{"compound": "tetragonal LiZnP", "space_group": "P4/nmm", "method": "DFT-PBEsol", "C13 [GPa]": 25.03, "C33 [GPa]": 101.9, "C44 [GPa]": 25.35, "Poisson's ratio from the Hill-averaged bulk and shear moduli": 0.287, "polycrystalline longitudinal elastic wave velocity v_l [km s⁻¹]": 4.994, "speed of sound (shear waves, polycrystal) [km s⁻¹]": 2.729}
{"compound": "ScCd2", "space_group": "P6/mmm", "method": "DFT-PBEsol", "C13 [GPa]": 39.86, "C33 [GPa]": 102.1, "C44 [GPa]": 30.98, "directionally averaged bare plasma frequency [eV]": 5.257, "intraband plasma energy for polarisation parallel to the basal plane [eV]": 4.324, "ω_p ∥ c [eV]": 6.747}
{"compound": "trigonal Co2In3", "space_group": "P-3m1", "method": "DFT-PBEsol", "C13 [GPa]": 65.63, "C33 [GPa]": 233.2, "C44 [GPa]": 56.33, "maximum spin magnetic moment on a single atom [μ_B]": 0.385, "Poisson's ratio from the Hill-averaged bulk and shear moduli": 0.294, "polycrystalline longitudinal elastic wave velocity v_l [km s⁻¹]": 4.597}
{"compound": "rhombohedral Fe2Sb3", "space_group": "R-3c", "method": "DFT-PBEsol", "C13 [GPa]": 93.79, "C33 [GPa]": 164.9, "C44 [GPa]": 98.03, "maximum spin magnetic moment on a single atom [μ_B]": 0.517, "Poisson's ratio from the Hill-averaged bulk and shear moduli": 0.334, "polycrystalline longitudinal elastic wave velocity v_l [km s⁻¹]": 4.578}
{"compound": "AgCuGa", "space_group": "P-6m2", "method": "DFT-PBEsol", "C13 [GPa]": 71.42, "C33 [GPa]": 182.2, "C44 [GPa]": 24.34, "Poisson's ratio from the Hill-averaged bulk and shear moduli": 0.354, "polycrystalline longitudinal elastic wave velocity v_l [km s⁻¹]": 4.304, "speed of sound (shear waves, polycrystal) [km s⁻¹]": 2.044}